Calculated properties

| Compound | Symmetry | Case | Theory | Remark | Result |
|---|---|---|---|---|---|
| C-type Y₂O₃ | - | vacancy–Hf complex (Va_Y–Hf_Y) | HSE | - | total magnetic moment in charge state -2 0 μ_B |
| zinc-blende CdTe | - | vacancy–P complex (Va_Cd–P_Te) | HSE | P_Te–v_Cd(+3) can rearrange into a lower defect; P_Te–v_Cd can rearrange into a lower defect | total magnetic moment in charge state +3 0 μ_B |
| rutile GeO2 | P42/mnm | Al on Ge's site next to interstitial H | HSE | - | total magnetic moment in charge state 0 0 μ_B |
| β-Ga2O3 | C2/m | Ca on Ga's site next to a vacancy of Ga | HSE | Ca_Ga–v_Ga(+3) can rearrange into a lower defect; the host may rearrange around Ca_Ga–v_Ga(+3); Ca_Ga–v_Ga can rearrange into a lower defect; another spin is within 0.1 eV | total magnetic moment in charge state +3 3 μ_B |
| hexagonal La₂O₃ | - | vacancy–Hf complex (Va_La–Hf_La) | HSE | Hf_La–v_La(-4) may not be converged | total magnetic moment in charge state -4 0 μ_B |
| wurtzite AlN | P63mc | Sc on Al's site next to a vacancy of Al | HSE | Sc_Al–v_Al can rearrange into a lower defect | total magnetic moment in charge state -1 2 μ_B; total magnetic moment in charge state -2 1 μ_B; total magnetic moment in charge state -3 0 μ_B |
| ordered Hf₀.₅Zr₀.₅O₂ | Pc | La–Al complex (La_Hf–Al_Hf), chemically ordered alloy | HSE | the host may rearrange around Al_Hf–La_Hf(+1) | total magnetic moment in charge state +1 1 μ_B |
| zinc-blende GaSb | F-43m | Te on Sb's site next to interstitial H | HSE | the host may rearrange around Te_Sb–H_i(0) | total magnetic moment in charge state 0 0 μ_B |
| monoclinic ZrO₂ | P2₁/c | Mg–F complex (Mg_Zr–F_O) | HSE | - | total magnetic moment in charge state -1 0 μ_B |
| CaF₂ | Fm-3m | F–O complex (Fᵢ–O_F) | HSE | O_F–F_i(-2) is lower with its parts further apart | total magnetic moment in charge state -2 0 μ_B |
| diamond cubic Si | Fd-3m | As on Si's site next to N on Si's site | HSE | - | total magnetic moment in charge state 0 0 μ_B |
| C-type Sc₂O₃ | - | Mg replacing Sc | HSE | - | total magnetic moment in charge state 0 1 μ_B; total magnetic moment in charge state -1 0 μ_B |
| baddeleyite-type HfO₂ | - | La–F complex (La_Hf–F_O) | HSE | - | total magnetic moment in charge state +1 1 μ_B; total magnetic moment in charge state 0 0 μ_B; total magnetic moment in charge state -2 0 μ_B |
| zinc-blende Si₀.₅Ge₀.₅ | - | vacant Ge site, chemically ordered alloy | HSE | v_Ge(-2) can rearrange into a lower defect | total magnetic moment in charge state -2 2 μ_B |
| anatase (TiO₂) | - | vacancy–F complex (Va_Ti–F_O) | HSE | the host may rearrange around F_O–v_Ti(+1) | total magnetic moment in charge state +1 2 μ_B |
| low quartz (SiO₂) | - | O–O complex (Oᵢ–Oᵢ) | HSE | O_i–O_i(-3) is lower with its parts further apart; O_i–O_i(-3) may not be converged | total magnetic moment in charge state -3 1 μ_B |
| rhombohedral LaAlO₃ | R-3c | vacancy–Sr complex (Va_Al–Sr_La) | HSE | a level of Sr_La–v_Al may be missing | total magnetic moment in charge state -4 0 μ_B |
| ZB InP | - | Ga replacing P | HSE | Ga_P(+1) can rearrange into a lower defect | total magnetic moment in charge state +1 3 μ_B |
| wurtzite GaN | - | Mn–Al complex (Mn_Ga–Al_Ga) | HSE | - | total magnetic moment in charge state +2 2 μ_B; total magnetic moment in charge state +1 3 μ_B; total magnetic moment in charge state 0 4 μ_B; total magnetic moment in charge state -1 5 μ_B |
| 4H-SiC | - | F–B complex (Fᵢ–B_C) | HSE | B_C–F_i(+4) may not be converged | total magnetic moment in charge state +4 0 μ_B |
| InGaZnO4 | P2/m | N on O's site next to a vacancy of Zn, an ordered alloy | HSE | N_O–v_Zn can rearrange into a lower defect | total magnetic moment in charge state -2 1 μ_B |
| 2H-WS₂ | P6₃/mmc | Nb–C complex (Nb_W–C_S) | HSE | - | total magnetic moment in charge state -1 0 μ_B; total magnetic moment in charge state -2 1 μ_B |
| rutile SnO₂ | P4₂/mnm | Zn–F complex (Zn_Sn–F_O) | HSE | - | total magnetic moment in charge state +1 2 μ_B; total magnetic moment in charge state 0 1 μ_B; total magnetic moment in charge state -1 0 μ_B |
| beta-Si₃N₄ | - | C–C complex (C_Si–C_N) | HSE | - | total magnetic moment in charge state +3 0 μ_B; total magnetic moment in charge state +2 1 μ_B; total magnetic moment in charge state +1 0 μ_B; total magnetic moment in charge state 0 1 μ_B; total magnetic moment in charge state -1 0 μ_B; total magnetic moment in charge state -3 0 μ_B |